Simulation summary

| compound | space group | method | X-ray linear dichroism (XLD) at the sulfur K edge [Mb] | energy of the first S K-edge peak below the conduction band minimum (BSE) [eV] |
|---|---|---|---|---|
| orthorhombic sulfur tetrafluoride | Fdd2 | BSE on r2SCAN | 1.35 | 7.7 |